Calculations on CoF6Ra2 (space group I4/mmm) with r²SCAN+U yield a nearest neighbours (Co–F) of 1.96 Å and a nearest neighbours (Ra–F) of 2.68 Å. Calculations on Ti3Fe4Si4 (space group Immm) with DFT (r2SCAN) yield a nearest neighbours (Fe–Si) of 2.29 Å and a nearest neighbours (Ti–Si) of 2.63 Å. Calculations on C6H5ClN2O (space group P2_1/c) with r²SCAN+rVV10 yield a nearest neighbours (H–N) of 1.02 Å, a nearest neighbours (C–H) of 1.08 Å, a nearest neighbours (C–O) of 1.24 Å, a nearest neighbours (C–N) of 1.32 Å, a nearest neighbours (C–C) of 1.39 Å and a nearest neighbours (C–Cl) of 1.74 Å. Calculations on Ge2PtY (space group Cmcm) with DFT (r2SCAN) yield a nearest neighbours (Pt–Ge) of 2.42 Å and a nearest neighbours (Y–Ge) of 3.17 Å. With r²SCAN+rVV10, we obtain for C7H7N3OS (space group P-1) a nearest neighbours (H–N) of 1.03 Å, a nearest neighbours (C–H) of 1.09 Å, a nearest neighbours (C–O) of 1.24 Å, a nearest neighbours (C–N) of 1.30 Å, a nearest neighbours (C–C) of 1.39 Å and a nearest neighbours (C–S) of 1.71 Å. With r²SCAN+U, we obtain for As2O8SrV (space group C2/m) a nearest neighbours (As–O) of 1.65 Å, a nearest neighbours (V–O) of 1.85 Å and a nearest neighbours (Sr–O) of 2.56 Å. Calculations on BiCl6Li2Tl (space group R-3) with r²SCAN+rVV10 yield a nearest neighbours (Li–Cl) of 2.53 Å, a nearest neighbours (Bi–Cl) of 2.71 Å and a nearest neighbours (Tl–Cl) of 3.18 Å. With r²SCAN+U, we obtain for Ca2Co5Fe3O24Sr6 (space group P1) a nearest neighbours (Co–O) of 1.77 Å, a nearest neighbours (Fe–O) of 1.86 Å, a nearest neighbours (Ca–O) of 2.38 Å and a nearest neighbours (Sr–O) of 2.51 Å. Calculations on SnTi2Zr (space group Cmcm) with DFT (r2SCAN) yield a nearest neighbours (Ti–Ti) of 2.83 Å, a nearest neighbours (Ti–Sn) of 2.92 Å and a nearest neighbours (Zr–Sn) of 2.94 Å. Calculations on F9K5Th (space group Cmc2_1) with DFT (r2SCAN) yield a nearest neighbours (Th–F) of 2.31 Å and a nearest neighbours (K–F) of 2.58 Å. Calculations on AgGa3La2Pd4 (space group P-4m2) with DFT (r2SCAN) yield a nearest neighbours (Pd–Ga) of 2.49 Å, a nearest neighbours (Pd–Ag) of 2.68 Å and a nearest neighbours (La–Pd) of 3.23 Å. Calculations on CuFeKSe2 (space group I-4m2) with DFT (r2SCAN) yield a nearest neighbours (Cu–Se) of 2.48 Å, a nearest neighbours (Fe–Se) of 2.48 Å and a nearest neighbours (K–Se) of 3.47 Å. With DFT (r2SCAN), we obtain for CdF9Rb3Zn2 (space group P-3m1) a nearest neighbours (Zn–F) of 2.03 Å, a nearest neighbours (Cd–F) of 2.22 Å and a nearest neighbours (Rb–F) of 2.95 Å. With DFT (r2SCAN), we obtain for Ti3VGe2C2 (space group P3m1) a nearest neighbours (V–C) of 2.06 Å, a nearest neighbours (Ti–C) of 2.11 Å, a nearest neighbours (V–Ge) of 2.63 Å and a nearest neighbours (Ti–Ge) of 2.72 Å. Calculations on potassium red bronze (KMo3O9) with r²SCAN+U yield a nearest neighbours (Mo–O) of 1.68 Å and a nearest neighbours (K–O) of 2.63 Å. Calculations on F6LuU (space group Fm-3m) with r²SCAN+U yield a nearest neighbours (Lu–F) of 2.13 Å and a nearest neighbours (U–F) of 2.33 Å. With DFT (r2SCAN), we obtain for AgCaCoP (space group P4/nmm) a nearest neighbours (Co–P) of 2.21 Å, a nearest neighbours (Ag–Ag) of 2.68 Å and a nearest neighbours (Ca–P) of 2.99 Å. Calculations on Pt2SnSb3 (space group Pm) with DFT (r2SCAN) yield a nearest neighbours (Pt–Sb) of 2.65 Å and a nearest neighbours (Pt–Sn) of 2.68 Å. With DFT (r2SCAN), we obtain for Sr3YIrO6 (space group R-3c) a nearest neighbours (Ir–O) of 2.10 Å, a nearest neighbours (Y–O) of 2.27 Å and a nearest neighbours (Sr–O) of 2.52 Å. Calculations on Ca2GaPt3Si4 (space group P-4m2) with DFT (r2SCAN) yield a nearest neighbours (Pt–Si) of 2.39 Å, a nearest neighbours (Ga–Si) of 2.53 Å and a nearest neighbours (Ca–Si) of 3.14 Å. Calculations on C4H11NO2 (space group P2_1/c) with r²SCAN+rVV10 yield a nearest neighbours (H–O) of 0.99 Å, a nearest neighbours (H–N) of 1.02 Å, a nearest neighbours (C–H) of 1.09 Å and a nearest neighbours (C–N) of 1.47 Å. With DFT (r2SCAN), we obtain for TlBi2ScO6 (space group R3) a nearest neighbours (Sc–O) of 2.07 Å, a nearest neighbours (Tl–O) of 2.18 Å and a nearest neighbours (Bi–O) of 2.25 Å. Calculations on LaAgAsO (space group P4/nmm) with DFT (r2SCAN) yield a nearest neighbours (La–O) of 2.39 Å and a nearest neighbours (Ag–As) of 2.66 Å. Calculations on Sc4CoIr2 (space group R-3m) with DFT (r2SCAN) yield a nearest neighbours (Sc–Ir) of 2.73 Å and a nearest neighbours (Sc–Co) of 2.76 Å.